Calculated properties

When inverse spinel NiFe2O4 (space group Imma) is calculated with spin-polarised G0W0 from HSE06, the energy of the lowest unoccupied d state relative to the CBM (G0W0 on HSE06) is 0.00 eV.
When Y2FeMoO6 (space group P21/c) (start: HSE06) is calculated with spin-polarised G0W0 from HSE06, the energy of the lowest unoccupied d state relative to the CBM (G0W0 on HSE06) is 0.00 eV.